Calculated properties

PdAgGa2 (P-3m1) by DFT (r2SCAN) -> unit cell volume (8 atoms) 134.7 Å³
D022 NbPd3 (I4/mmm) by AM05 -> cell volume 119.1 Å³, number of formula units Z 2
TaCo (Pm-3m) by hybrid DFT (HSE06) (remark: not the ground state) -> cell volume V 29.28 Å³, number of atoms in the cell 2
Ge4RuP4 (P1) by DFT (r2SCAN) -> unit cell volume (9 atoms) 163.1 Å³
SbF4 (P1) by r2SCAN+D3(BJ) -> cell volume V (10 atoms) 144.9 Å³
ordered Cd0.875Hg0.125Se (P3m1) by PET-OMat-S (machine-learned potential) -> unit-cell volume 480.3 Å³, number of atoms in the cell 16, volume per atom 30.02 Å³
CsNaS (P4/nmm) by DFT (r2SCAN) -> unit-cell volume (Z = 2) 181.7 Å³
CaCdCu4O6 (Pmm2) by DFT-PBEsol -> unit cell volume 142.4 Å³, number of atoms in the cell 12, volume per atom 11.87 Å³